First-principles data

| formula | symmetry | case | functional | mean atomic volume [Å³/atom] |
|---|---|---|---|---|
| monoclinic V4Fe | No. 12 | - | r2SCAN | 13 |
| inverse Heusler Fe2CoGe | - | - | LDA | 11 |
| ScHf3P4 | P2/c | - | r2SCAN | 18 |
| orthorhombic Zr3ZnS | No. 63 | - | r2SCAN | 20 |
| tetragonal ordered AgSi0.5Sn0.5 | No. 123 | - | SCAN+rVV10 | 19 |
| C14 ZrMn2 | P63/mmc | no spin | LDA | 13 |
| La2Pt4In3Si | P-4m2 | - | r2SCAN | 22 |
| hexagonal Pt9Cu3B5 | No. 189 | - | r2SCAN | 12 |